AgAl in P4_2/mmc; PBEsol; unit cell volume (8 atoms) 129.4 Å³; volume per atom 16.18 Å³